Calculated properties

Formula	Symmetry	Case	Method	Remark	Result
Pt14RhSb	Cmmm, #65	121Sb Mössbauer spectrum	r²SCAN	-	δ_IS (Sb, rel. to InSb) 1.43 mm/s; e²qQ for Sb 4.13 mm/s; electric field gradient V_zz at Sb -9.42 ×10²¹ V/m²; asymmetry parameter η of the Sb EFG tensor 0.71
AsCa8I4P3	R-3m, #166	substitutional C on the As site, in the growth environment that most promotes this defect	r2SCAN+rVV10 with HSE06 band edges	-	ΔE_f(q = +1) with the Fermi energy at the VBM 1.21 eV; ΔE_f(q = 0) with the Fermi energy at the VBM 1.58 eV; ΔE_f(q = -1) with the Fermi energy at the VBM 2.70 eV
AsBiPd3	Immm, #71	-	r²SCAN	-	formation energy -0.29 eV atom⁻¹
BiSb2Sc3	P6_3/mmc, #194	-	the Boltzmann equation for a metal (on r2SCAN's electron-phonon coupling, with PBEsol's spin-orbit correction)	-	electron MFP at 300 K (r²SCAN, incl. SOC correction if any) 17.5 nm; phonon contribution to the electrical resistivity at 300 K 29.75 micro-ohm cm; r2SCAN square-wire resistivity ρ (w = 8 nm, T = 300 K, any SOC correction included) 64.0 micro-ohm cm; τ_Drude (300 K, r2SCAN, SOC-corrected where applicable) 32.8 fs; resistivity along the most resistive direction divided by that along the least resistive (r²SCAN, any spin-orbit correction included) 2.12; phonon-limited resistivity at 300 K along the most conductive direction (r2SCAN, with any spin-orbit correction) 24.52 micro-ohm cm
BeSeTe2Zn2	Imm2, #44	-	mBJ	doubtful	hole effective mass (harmonic mean over directions) 0.600 mₑ
GeK2MgSe4	I-42m, #121	-	r2SCAN+rVV10	-	energy separation ΔE to the next valence band 0.00 eV
Mg8PdPt2	Immm, #71	-	r²SCAN	-	dip position in the reflection spectrum 500 nm; reflectivity at the bottom of the spectral dip 48 %
Co2B	I4/mcm	-	SevenNet-l3i5 (machine-learned potential)	-	formation energy -0.28 eV atom⁻¹